Computed values

[r²SCAN] Ag₆Au₅Sn (space group Immm): real permittivity ε′ at 633 nm = -19, ε_2 at 633 nm = 8.9
[r²SCAN] Sr₃Rh₂Au₂Ge₄ (space group Immm): real permittivity ε′ at 633 nm = -0.70, ε_2 at 633 nm = 14
[r²SCAN] Mo₃S₄ (space group R3̄): real permittivity ε′ at 633 nm = 11, ε_2 at 633 nm = 13
[r²SCAN] In₃Ga₂ (space group P4/mbm): real permittivity ε′ at 633 nm = -43, ε_2 at 633 nm = 20
[r²SCAN] Tb₂CdGe₂ (space group P4/mbm): real permittivity ε′ at 633 nm = 13, ε_2 at 633 nm = 18
[r²SCAN] Ba₂Ni₂Ga₃ (space group C2/m): real permittivity ε′ at 633 nm = -0.13, ε_2 at 633 nm = 16
[r²SCAN] W₂Mo₃ (space group I4/mmm): real permittivity ε′ at 633 nm = 3.6, ε_2 at 633 nm = 30
[r²SCAN] Sc₂Ni₂Ga (space group C2/c): real permittivity ε′ at 633 nm = -2.9, ε_2 at 633 nm = 18
[r²SCAN] VCr₂Fe (space group F4̄3m): real permittivity ε′ at 633 nm = 5.2, ε_2 at 633 nm = 25